Within PBEsol, Mo2S3 (P21/m) is found to have a unit-cell volume (10 atoms) of 159.1 Å³.

Within SCAN, SrCdHf2O6 (Fm-3m) is found to have a cell volume (Z = 4) of 539.8 Å³.

HfZnIn (P63/mmc) was studied in r2SCAN+SOC, where its volume of the conventional unit cell (Z = 2) equals 113.6 Å³.

MgZrCu4 (F-43m) was studied in r2SCAN, where its unit cell volume (Z = 4) equals 344.4 Å³.

Within HSE06, Hf2RhNiCu2Al2 (P-4m2) is found to have a unit cell volume (8 atoms) of 118.4 Å³.

Within PBEsol, Ac2S2Te (P-3m1) is found to have a volume of the conventional unit cell of 160.3 Å³ and a number of formula units Z of 1.

γ′-Cu3Al was studied in r2SCAN, where its unit-cell volume (Z = 2) equals 96.08 Å³ and its volume per atom equals 12.01 Å³.

Fe2Pt2Al (C2/m) was studied in PBEsol, where its volume of the unit cell (10 atoms) equals 133.6 Å³.

La2HfTiO7 (Imma) was studied in PBEsol, where its unit cell volume (Z = 4) equals 583.6 Å³.

Within optB88-vdW, PbSnSe2 (R-3m) is found to have a unit cell volume (hexagonal axes) of 359.8 Å³, a number of atoms in the cell of 12 and a volume per atom of 29.98 Å³.

Within r2SCAN, Np2Ru3Ge (R-3m) is found to have a volume of the conventional unit cell (hexagonal axes, 18 atoms) of 315.7 Å³.

ScIn2AlGaN5 (Cm) was studied in HSE06, where its cell volume V (20 atoms) equals 265.0 Å³.